Q: What does DFT-HSE06 give for H at an interstitial site in MgSiP2 (Pna21)?
A: The transition level (+1/−1) above E_v is 1.61 eV and the transition level (+1/−1) below E_c is 0.94 eV.